Calculated properties

## PtAuZn [Amm2]
r2SCAN results
Pt 5d orbital occupancy per atom: 9.3
mean energy of the filled platinum 5d states measured from the Fermi level: -3.09 eV
Au 5d orbital occupancy per atom: 9.7
mean energy of the filled gold 5d states measured from the Fermi level: -4.86 eV
Zn 3d orbital occupancy per atom: 10
mean energy of the filled zinc 3d states measured from the Fermi level: -7.52 eV

## Tl2Ba4Cu2HgO10 [I4/mmm]
r2SCAN+U results
Tl 6s orbital occupancy per atom: 1.0
centre of gravity of the occupied Tl 6s states with respect to the top of the valence band: -6.74 eV
Tl 6p orbital occupancy per atom: 0.7
centre of gravity of the occupied Tl 6p states with respect to the top of the valence band: -4.29 eV
Ba 5p orbital occupancy per atom: 5.9
centre of gravity of the occupied Ba 5p states with respect to the top of the valence band: -11.51 eV

## HfNbCr [Imma]
r2SCAN results
Hf 5d orbital occupancy per atom: 2.9
mean energy of the filled hafnium 5d states measured from the Fermi level: -1.41 eV
Nb 4d orbital occupancy per atom: 4.5
mean energy of the filled niobium 4d states measured from the Fermi level: -1.77 eV
Cr 3d orbital occupancy per atom: 5.0
mean energy of the filled chromium 3d states measured from the Fermi level: -1.81 eV

## BaTeO3 [P2_1/m]
r2SCAN results
O 2p orbital occupancy per atom: 5.1
centre of gravity of the occupied O 2p states with respect to the top of the valence band: -2.11 eV

## AgSO3F [P2_1]
r2SCAN results
Ag 4d orbital occupancy per atom: 10
centre of gravity of the occupied Ag 4d states with respect to the top of the valence band: -1.06 eV
S 3p orbital occupancy per atom: 1.3
centre of gravity of the occupied S 3p states with respect to the top of the valence band: -7.45 eV
O 2p orbital occupancy per atom: 4.9
centre of gravity of the occupied O 2p states with respect to the top of the valence band: -4.24 eV

## CsAcSiSe4 [P2_1/m]
r2SCAN+rVV10 results
Se 4p orbital occupancy per atom: 4.6
centre of gravity of the occupied Se 4p states with respect to the top of the valence band: -1.71 eV

## AlCr5S8 [F-43m]
r2SCAN results
Al 3p orbital occupancy per atom: 1.6
Cr 3d orbital occupancy per atom: 4.7
centre of gravity of the occupied Cr 3d states with respect to the top of the valence band: -2.52 eV
S 3p orbital occupancy per atom: 4.7
centre of gravity of the occupied S 3p states with respect to the top of the valence band: -3.89 eV

## MgCu4As2 [P42/mnm]
r2SCAN results
Cu 3d orbital occupancy per atom: 9.7
mean energy of the filled copper 3d states measured from the Fermi level: -3.44 eV
As 4s orbital occupancy per atom: 1.7
mean energy of the filled arsenic 4s states measured from the Fermi level: -12.06 eV
As 4p orbital occupancy per atom: 4.5
mean energy of the filled arsenic 4p states measured from the Fermi level: -4.26 eV

## Mn2OF3 [Amm2]
r2SCAN+U results
Mn 3d orbital occupancy per atom: 5.0
mean energy of the filled manganese 3d states measured from the Fermi level: -3.63 eV
O 2p orbital occupancy per atom: 5.1
mean energy of the filled oxygen 2p states measured from the Fermi level: -3.69 eV
F 2p orbital occupancy per atom: 5.7
mean energy of the filled fluorine 2p states measured from the Fermi level: -5.71 eV

## Rb2KGaBi2 [Ibam]
r2SCAN+rVV10 results
Ga 4p orbital occupancy per atom: 2.0
Bi 6s orbital occupancy per atom: 1.7
centre of gravity of the occupied Bi 6s states with respect to the top of the valence band: -9.98 eV
Bi 6p orbital occupancy per atom: 4.1
centre of gravity of the occupied Bi 6p states with respect to the top of the valence band: -1.10 eV

## ScPd5Ag2 [I4/mmm]
r2SCAN results
Sc 3d orbital occupancy per atom: 1.6
mean energy of the filled scandium 3d states measured from the Fermi level: -2.63 eV
Pd 4d orbital occupancy per atom: 9.4
mean energy of the filled palladium 4d states measured from the Fermi level: -2.45 eV
Ag 4d orbital occupancy per atom: 9.8
mean energy of the filled silver 4d states measured from the Fermi level: -4.37 eV

## Ta3Nb2Ir [Cmmm]
r2SCAN results
Ta 5d orbital occupancy per atom: 3.9
mean energy of the filled tantalum 5d states measured from the Fermi level: -2.32 eV
Nb 4d orbital occupancy per atom: 4.4
mean energy of the filled niobium 4d states measured from the Fermi level: -1.96 eV
Ir 5d orbital occupancy per atom: 7.8
mean energy of the filled iridium 5d states measured from the Fermi level: -3.84 eV

## ZrNi9Sb2 [P4/mmm]
r2SCAN results
Sb 5p orbital occupancy per atom: 3.6
mean energy of the filled antimony 5p states measured from the Fermi level: -5.49 eV

## Cs2Mo15S19 [R-3c]
r2SCAN results
Cs 5p orbital occupancy per atom: 6.0
mean energy of the filled cesium 5p states measured from the Fermi level: -8.22 eV
Mo 4d orbital occupancy per atom: 5.1
mean energy of the filled molybdenum 4d states measured from the Fermi level: -2.64 eV
S 3p orbital occupancy per atom: 4.5
mean energy of the filled sulfur 3p states measured from the Fermi level: -3.62 eV

## Zr3RhPt2ZnAl2 [Amm2]
r2SCAN results
Zn 3d orbital occupancy per atom: 9.9
mean energy of the filled zinc 3d states measured from the Fermi level: -7.23 eV
Al 3p orbital occupancy per atom: 2.3
mean energy of the filled aluminum 3p states measured from the Fermi level: -3.08 eV

## Cs4H2BrCl [P2/m]
r2SCAN+rVV10 results
Cl 3p orbital occupancy per atom: 5.8
centre of gravity of the occupied Cl 3p states with respect to the top of the valence band: -2.38 eV

## La3Ni2Ge3 [Cmcm]
r2SCAN results
La 5d orbital occupancy per atom: 2.1
mean energy of the filled lanthanum 5d states measured from the Fermi level: -2.22 eV
La 4f orbital occupancy per atom: 0.2
mean energy of the filled lanthanum 4f states measured from the Fermi level: -1.36 eV
Ni 3d orbital occupancy per atom: 8.9
mean energy of the filled nickel 3d states measured from the Fermi level: -1.67 eV

## K2PuOs3O12 [C2]
r2SCAN results
K 3p orbital occupancy per atom: 6.0
mean energy of the filled potassium 3p states measured from the Fermi level: -13.46 eV
Pu 6d orbital occupancy per atom: 1.4
mean energy of the filled plutonium 6d states measured from the Fermi level: -4.47 eV
Pu 5f orbital occupancy per atom: 4.8
mean energy of the filled plutonium 5f states measured from the Fermi level: -1.51 eV

## Zr2TiNi3PdAs4 [Pm]
r2SCAN results
Pd 4d orbital occupancy per atom: 9.1
mean energy of the filled palladium 4d states measured from the Fermi level: -4.01 eV
As 4s orbital occupancy per atom: 1.6
mean energy of the filled arsenic 4s states measured from the Fermi level: -12.22 eV
As 4p orbital occupancy per atom: 3.8
mean energy of the filled arsenic 4p states measured from the Fermi level: -4.38 eV

## Bi2GeO5 [Pnma]
r2SCAN results
Bi 6s orbital occupancy per atom: 1.8
centre of gravity of the occupied Bi 6s states with respect to the top of the valence band: -8.30 eV
Bi 6p orbital occupancy per atom: 1.3
centre of gravity of the occupied Bi 6p states with respect to the top of the valence band: -3.81 eV
Ge 4s orbital occupancy per atom: 0.6
centre of gravity of the occupied Ge 4s states with respect to the top of the valence band: -7.56 eV

## NbSeI [R3m]
r2SCAN+rVV10 results
Nb 4d orbital occupancy per atom: 4.1
centre of gravity of the occupied Nb 4d states with respect to the top of the valence band: -2.44 eV
Se 4p orbital occupancy per atom: 4.3
centre of gravity of the occupied Se 4p states with respect to the top of the valence band: -3.26 eV
I 5p orbital occupancy per atom: 5.2
centre of gravity of the occupied I 5p states with respect to the top of the valence band: -3.26 eV

## ZnTaNbO6 [P-31c]
r2SCAN results
Zn 3d orbital occupancy per atom: 10
centre of gravity of the occupied Zn 3d states with respect to the top of the valence band: -4.05 eV
Ta 5d orbital occupancy per atom: 2.3
centre of gravity of the occupied Ta 5d states with respect to the top of the valence band: -3.60 eV
Nb 4d orbital occupancy per atom: 2.5
centre of gravity of the occupied Nb 4d states with respect to the top of the valence band: -3.64 eV

## La4YGa5 [P4/mmm]
r2SCAN results
Ga 4s orbital occupancy per atom: 1.2
mean energy of the filled gallium 4s states measured from the Fermi level: -5.95 eV
Ga 4p orbital occupancy per atom: 1.9
mean energy of the filled gallium 4p states measured from the Fermi level: -1.54 eV

## CaY2Au4In [R-3m]
r2SCAN results
In 5p orbital occupancy per atom: 2.6
mean energy of the filled indium 5p states measured from the Fermi level: -2.83 eV